| Formula | Symmetry | Method | r2SCAN-calculated ε_inf |
|---|---|---|---|
| Na2Be5O6 | P-4m2 | r2SCAN | 2.74 |